Computed values

BeSn2N2 in P21 by r2SCAN+rVV10 -> volume of the conventional unit cell 1132 Å³, number of atoms in the cell 80, volume per atom 14.15 Å³
alpha-SnS in Pnma by rev-vdW-DF2 -> volume of the conventional unit cell 197.0 Å³, number of formula units Z 4